DFT results

tetragonal tungsten phosphide (WP) (space group I4$_1$md) was studied in MACE-MPA-0 (machine-learned potential), where its unit cell volume (8 atoms) equals 113.9 Å³ and its volume per atom equals 14.24 Å³.
Within r²SCANh, cubic Ca$_2$CdSeO$_6$ (space group Fm$\bar{3}$m) is found to have a volume of the conventional unit cell of 487.4 Å³ and a number of atoms in the cell of 40.
KNi2O4 (space group R-3m) was studied in r²SCAN+U, where its unit cell volume (hexagonal axes, 42 atoms) equals 524.6 Å³.
Within DFT (PBE), monoclinic Ca$_2$MnSbO$_6$ (space group P2$_1$/c) is found to have a unit cell volume (Z = 2) of 242.6 Å³ and a volume per atom of 12.13 Å³.
tetragonal Zn-Cu compound Zn$_5$Cu$_4$ (space group I4/mmm) was studied in HSEsol, where its cell volume (Z = 2) equals 228.1 Å³.
Within DFT (LDA), tetragonal aluminum (Al) (space group I4$_1$/amd) is found to have a volume of the conventional unit cell of 73.87 Å³ and a number of atoms in the cell of 4.
rhombohedral zirconium molybdenum nitride (ZrMoN$_2$) (space group R$\bar{3}$m) was studied in DFT (PBEsol), where its cell volume V (hexagonal axes, 12 atoms) equals 128.9 Å³ and its volume per atom equals 10.74 Å³.
CsNaCdS2 (space group I-4m2) was studied in PET-OMAD-S (machine-learned potential), where its conventional cell volume equals 269.8 Å³ and its number of atoms in the cell equals 10.
Within MACE-MPA-0 (machine-learned potential), tetragonal lead strontium hafnium oxide (PbSrHf$_2$O$_6$) (space group P4/mmm) is found to have a unit cell volume of 142.8 Å³, a number of atoms in the cell of 10 and a volume per atom of 14.28 Å³.
Within HSE12, orthorhombic zinc lead tin telluride (ZnPb$_2$Sn$_2$Te$_5$) (space group Imm2) is found to have a unit cell volume of 645.1 Å³ and a number of atoms in the cell of 20.
orthorhombic InGaPSb (space group Pmm2) was studied in PET-MAD-S 1.6 (machine-learned potential), where its cell volume V (4 atoms) equals 108.5 Å³ and its volume per atom equals 27.12 Å³.
Within r²SCAN0, orthorhombic cesium aluminate (CsAlO$_2$) (space group Cmce) is found to have a unit cell volume (Z = 8) of 585.6 Å³.
Within Buckingham (force field), brookite (titanium dioxide) is found to have a unit cell volume of 253.6 Å³, a number of formula units Z of 8 and a volume per atom of 10.57 Å³.
orthorhombic AgH$_4$BO$_4$ (space group Pba2) was studied in r²SCAN+rVV10, where its volume of the unit cell (20 atoms) equals 161.8 Å³.
Within r²SCAN+rVV10, tetragonal lithium magnesium gallium selenide (Li$_2$MgGa$_4$Se$_8$) (space group P$\bar{4}$) is found to have a volume of the unit cell (Z = 1) of 362.6 Å³.
antifluorite diberyllium boride was studied in vdW-DF2, where its unit cell volume equals 95.76 Å³ and its number of atoms in the cell equals 12.
Within DFT (PBEsol), orthorhombic Cs-Rb-Au-Bi compound CsRbAuBi (space group Ama2) is found to have a volume of the conventional unit cell of 646.5 Å³ and a number of formula units Z of 4.
monoclinic Ca$_2$La$_6$YNi$_3$N$_9$ (space group C2/m) was studied in DFT (r2SCAN), where its unit cell volume equals 705.2 Å³ and its number of formula units Z equals 2.
gray antimony (Sb) was studied in DFT (PBEsol), where its unit cell volume (hexagonal axes) equals 177.7 Å³ and its number of atoms in the cell equals 6.
Within optB86b-vdW, trigonal Ta$_2$NbCN$_2$ (space group P3m1) is found to have a volume of the conventional unit cell of 66.15 Å³ and a number of formula units Z of 1.
Within r²SCAN+rVV10, BaPtHg (space group P63/mmc) is found to have a unit-cell volume of 166.4 Å³, a number of atoms in the cell of 6 and a volume per atom of 27.73 Å³.
Within DFT (r2SCAN), orthorhombic barium lead tin fluoride (BaPbSn$_2$F$_8$) (space group Imm2) is found to have a cell volume (Z = 2) of 441.1 Å³.
hexagonal molybdenum monoarsenide (MoAs) (space group P6$_3$/mmc) was studied in DFT (PBE), where its unit-cell volume equals 131.1 Å³ and its number of formula units Z equals 4.
Within PET-OMATPES (a learned potential that was trained on r²SCAN), at its own relaxed structure and not DFT's, cubic calcium fluoride is found to have a unit cell volume (12 atoms) of 161.9 Å³.
ZnCdAl (space group P4mm) was studied in DFT (LDA), where its volume of the unit cell equals 51.55 Å³, its number of atoms in the cell equals 3 and its volume per atom equals 17.18 Å³.
orthorhombic tantalum platinum silicide (Ta$_2$PtSi$_2$) (space group Immm) was studied in OFR2, where its cell volume V equals 149.9 Å³, its number of atoms in the cell equals 10 and its volume per atom equals 14.99 Å³.
Ga2AsBi (space group R3m) was studied in SCAN, where its unit-cell volume (hexagonal axes, 12 atoms) equals 323.8 Å³ and its volume per atom equals 26.98 Å³.
Within MS-PBEl, Ni9InSn2 (space group P4/mmm) (remark: doubtful) is found to have a cell volume of 150.7 Å³, a number of formula units Z of 1 and a volume per atom of 12.56 Å³.
tetragonal tantalum molybdenum silicide (Ta$_5$MoSi$_4$) (space group P4/m) was studied in PET-OMat-S (machine-learned potential), where its volume of the conventional unit cell equals 156.3 Å³ and its number of formula units Z equals 1.
trigonal InSb$_3$Te$_2$ (space group P$\bar{3}$m1) was studied in r²SCAN+rVV10, where its cell volume (Z = 1) equals 179.8 Å³.
Within revPBE, ilmenite NaSbO3 (space group R-3) is found to have a volume of the unit cell (hexagonal axes) of 435.4 Å³ and a number of atoms in the cell of 30.
Ca4Ni3O10 (space group Pbca) was studied in DFT (r2SCAN), where its unit-cell volume (68 atoms) equals 720.1 Å³.